Computed values

compound & space group & theory & result \\
\hline
cubic MgNb$_{2}$N$_{4}$ & Fd$\bar{3}$m, no. 227 & r2SCAN meta-GGA & cell volume V (Z = 8) 681.0 Å³ \\
tetragonal Pd$_{4}$Se & P$\bar{4}$2$_{1}$c, no. 114 & r2SCAN meta-GGA & cell volume V (10 atoms) 158.2 Å³; volume per atom 15.82 Å³ \\
BiTaO4 & Pnna & vdW-DF-cx & cell volume V (24 atoms) 330.5 Å³; volume per atom 13.77 Å³ \\
orthorhombic AgAlO$_{2}$ & Pna2$_{1}$, no. 33 & r2SCAN meta-GGA & cell volume V (16 atoms) 203.7 Å³; volume per atom 12.73 Å³ \\
orthorhombic TcP$_{3}$ & Pnma, no. 62 & r2SCAN meta-GGA & cell volume V 246.6 Å³; number of atoms in the cell 16; volume per atom 15.41 Å³ \\
monoclinic HgZn$_{7}$Te$_{8}$ & Pm, no. 6 & SevenNet-0 (machine-learned potential) & cell volume V 485.7 Å³; number of formula units Z 1; volume per atom 30.36 Å³ \\
tetragonal HfSiO$_{4}$ & P$\bar{4}$m2, no. 115 & MACE-MPA-0 (machine-learned potential) & cell volume V (6 atoms) 64.12 Å³; volume per atom 10.69 Å³ \\
monoclinic NH$_{2}$Cl$_{3}$ & P2$_{1}$/m, no. 11 & r²SCAN+D4 & cell volume V 191.2 Å³; number of formula units Z 2 \\
orthorhombic TiFe$_{6}$Ga$_{6}$ & Immm, no. 71 & r2SCAN meta-GGA & cell volume V (Z = 2) 355.9 Å³ \\
orthorhombic Cs$_{4}$GaAlSb$_{4}$ & Pnma, no. 62 & r2SCAN meta-GGA & cell volume V (40 atoms) 1750 Å³ \\
hexagonal ZrWGe$_{2}$ & P$\bar{6}$m2, no. 187 & DFT (PBE) & cell volume V (Z = 1) 75.23 Å³ \\
NiNb2O6 & P42/mnm & r2SCAN meta-GGA & cell volume V 202.7 Å³; number of atoms in the cell 18; volume per atom 11.26 Å³ \\